First-principles data

At the r²SCAN+U, at the ground state's structure level, CaGd2Mg2Si3O12 in I41/acd shows a predicted Ce³⁺ 5d level position below the host CBM of 0.43 eV.

According to r²SCAN+U, at the ground state's structure, LiBaGa3N4 in P42/m has a predicted Ce³⁺ 5d level position below the host CBM of 0.58 eV.

According to r²SCAN+U, at the ground state's structure, NaCaLuF6 in P3 has a predicted Ce³⁺ 5d level position below the host CBM of 1.04 eV.

At the PBEsol, at the ground state's structure level, Y2O2(SO4) in C2/c shows a predicted Ce³⁺ 5d level position below the host CBM of 0.64 eV.